formula; space group; system; functional; remark; result
C22H27Cl2NPb; C2; -; r2SCAN+rVV10; -; "EFG Vzz (N) 0.27 ×10²¹ V/m²; N-site field-gradient asymmetry parameter 0.35; N quadrupolar coupling magnitude 0.133 MHz; max. NQR freq. (N) 0.111 MHz; EFG Vzz (Pb) 92.8 ×10²¹ V/m²; Pb-site field-gradient asymmetry parameter 0.05"
ScHfAu4; #12; -; r²SCAN; -; "elastic constant C11 279 GPa; elastic constant C12 110 GPa; elastic constant C13 103 GPa; elastic constant C22 194 GPa; elastic constant C23 135 GPa; elastic constant C33 207 GPa"
La3Cu2Sn3; #63; -; r²SCAN; -; "minimum copper–tin bond distance d_min 2.67 angstrom; minimum lanthanum–tin bond distance d_min 3.27 angstrom; minimum lanthanum–copper bond distance d_min 3.29 angstrom"
Ca2C; #123; -; r²SCAN; metallic, and in good metals electrons carry most of the heat; "B/G 1.53; compressional wave velocity 5.46 km/s; transverse sound velocity 3.22 km/s; Debye sound velocity vD 3.57 km/s; Debye temperature (ΘD) 349 K; κph,min 0.71 W/mK"
TaV2MoO6; R3; +0.8% biaxial strain in the (0001) plane; PBEsol+U; doubtful: the cells may differ in a second way, such as a distortion that only some of them made, so their differences needn't come from the stated change; total magnetic moment per atom 0.50 μB/atom
LaMn4Sb12; #204; -; r²SCAN; -; magnitude of the Mn spin magnetic moment with spin-orbit coupling 3.53 μ_B
TaWMoCr; F-43m; -; r²SCAN; -; total DOS at the Fermi energy calculated with SOC 0.54 per eV per atom
Na2Cu2F5; #12; -; HSE; -; calculated energy gap 0.00 eV
Pb4As2S6ICl; Pmn21; -; r2SCAN+rVV10; -; "m*_DOS (electrons) 1.4 m0; conduction-band effective DOS at 300 K 4e+19 per cm³; energy offset of the second conduction band from the first 0.00 eV; effective mass of a hole (m*h) 0.65 m0; hole density-of-states effective mass 1.5 m0; NV (300 K) 4.4e+19 per cm³"
C9H11ClCuN6; #31; -; r2SCAN+rVV10; -; "Bader volume averaged over Cu sites 11.0 Å^3; Bader volume averaged over C sites 10.5 Å^3; Bader volume averaged over N sites 13.3 Å^3; Bader volume averaged over H sites 5.6 Å^3; Bader volume averaged over Cl sites 34.1 Å^3"
La2MnH6; #225; -; r²SCAN; -; "largest atomic magnetic moment 0.26 μ_B; spontaneous magnetization 0.07 T; abs((N_↑ − N_↓)/(N_↑ + N_↓)) at EF 52 %; energy change from FM to the most stable non-FM ordering 21 meV per magnetic atom"
Fr5Ce2F12; #12; -; r2SCAN+U; -; formation energy -3.53 eV atom⁻¹
ZnSiS3; #136; -; r²SCAN; -; total magnetic moment per atom 0.00 μB/atom
Ca2PtGe; #11; -; r²SCAN; metallic, and in good metals electrons carry most of the heat; "B/G 2.63; compressional wave velocity 3.70 km/s; transverse sound velocity 1.86 km/s; Debye sound velocity vD 2.08 km/s; Debye temperature (ΘD) 213 K; κph,min 0.49 W/mK"
melt-quenched amorphous tin aluminum silicon oxide (Sn0.53Al0.24Si0.23O1.88); -; -; r2SCAN with HSE06's shift; a learned potential made the glass; "calculated Tauc band gap 3.22 eV; optical constant n at 633 nm 1.831"
Cd3ZnSeTe3; #160; -; LDA; -; calculated smallest direct gap 0.339 eV
TaPt2Zn2; Cmmm; -; r²SCAN; -; "bare plasma frequency ωpl 5.61 eV; rms Fermi velocity ⟨v_F²⟩^(1/2) 7.62 ×10⁵ m/s; ρ0λ product 12.5 ×10⁻¹⁶ Ω m²; lowest free-carrier plasma energy 3.13 eV; maximum plasma energy ħω_p 6.63 eV; ρλ product along the best axis 8.82 ×10⁻¹⁶ Ω m²"
Co2GeO3; #2; at 300 K; r2SCAN+U; -; "frequency at 50% cumulative lattice thermal conductivity for 100 nm grains 64 cm⁻¹; frequency at 90% cumulative lattice thermal conductivity for 100 nm grains 193 cm⁻¹"
K3NO4; #62; -; r²SCAN; -; "elastic constant C11 75.7 GPa; elastic constant C12 30.7 GPa; elastic constant C13 34.7 GPa; elastic constant C22 64.2 GPa; elastic constant C23 28.4 GPa; elastic constant C33 53.8 GPa"
TaWCo9Cu; R3m; -; SevenNet-0 (machine-learned potential); without LO-TO splitting; highest-frequency Γ mode without LO–TO splitting 273 cm⁻¹
PtAu3; #12; +2.4% biaxial strain in the (001) plane, other dimensions held; r²SCAN; without LO-TO splitting; highest-frequency Γ mode without LO–TO splitting 138 cm⁻¹
wurtz-kesterite Li2ZnSnSe4(100); -; -; r2SCAN+rVV10; -; surface energy per unit area 0.52 J m-2
Ba3Te2Se; #71; -; r2SCAN + spin-orbit coupling; -; "conductivity-to-relaxation-time ratio (undoped, a direction, 900 K) 0.00015 ×10¹⁸ per Ω m s; ratio of b-axis electrical conductivity to relaxation time at 900 K without doping 0.00016 ×10¹⁸ per Ω m s; ratio of c-axis electrical conductivity to relaxation time at 900 K without doping 0.00012 ×10¹⁸ per Ω m s"
BeCd7Si8As12P4; P1; -; B3LYP; -; formation energy -0.20 eV atom⁻¹
Mg2Ru5SiP2; #127; -; r²SCAN; -; "reflectivity at 450 nm 43 %; reflectivity at 550 nm 43 %; reflectivity at 633 nm 41 %; reflectivity at 650 nm 41 %"
Mo3AlGa2Sb3; Fmm2; -1.6% biaxial strain in the (100) plane; PET-OMAD-S (machine-learned potential); -; lowest q = 0 optical phonon frequency ν_opt (minus sign if imaginary) 104.8 cm⁻¹
YRu6As4; P-6m2; -; r²SCAN; -; "reflectivity at 450 nm 52 %; reflectivity at 550 nm 51 %; reflectivity at 633 nm 51 %; reflectivity at 650 nm 52 %"
Mg2LaCu; #216; -; GGA-PBEsol; -; "elastic constant C44 25.06 GPa; isotropic Poisson ratio (VRH) 0.307; polycrystalline P-wave velocity 4.133 km/s; polycrystalline transverse sound velocity 2.182 km/s; Debye temperature from elastic constants 259.1 K"
YScAs2; P4/mmm; -; r²SCAN; -; DOS at EF 0.086 per eV per atom
ordered Ti3In0.5Al0.5; #187; -; r²SCAN; -; incompressibility 109 GPa
TiTaCo2; #225; -; r²SCAN; -; "spontaneous magnetization 0.60 T; spin polarization at the Fermi level 79 %"
In3FeIr4O14; #166; -; GGA-PBEsol; -; "density of electronic states g(E) within roughly 0.4 eV on either side of the Fermi level 0.593 states/eV per atom; spin polarisation near the Fermi level 5.89 %; GH 92.98 GPa; Young's modulus E in the Hill approximation 239.9 GPa; largest normal-mode wavenumber at the simulation cell's Brillouin-zone center 759.8 cm⁻¹; largest single-site spin moment (m_max) 3.369 μ_B"